Computed values

Task: estimate the harmonic phonons in HSE06 (as a correction to r2SCAN's) result for Li3MgNpO6 [C2] (element: Np).
Answer: lowest HSE06 optical phonon frequency at Γ (negative if imaginary) -16 1/cm, highest Γ-point phonon frequency without LO-TO splitting (HSE06) 778 1/cm, minimum phonon frequency over cell-doubling q-points from HSE06 (negative values denote imaginary frequencies) -66 1/cm, HSE06 most negative phonon frequency (0 if no imaginary modes) -66 1/cm and highest phonon wavenumber from the HSE06 hybrid functional 793 1/cm